Calculated properties

r2SCAN run on tetragonal Ta4Ru5Zn (#123), Ru-99 Moessbauer spectrometry finished: mean isomer shift against Ru metal = -0.11 mm/s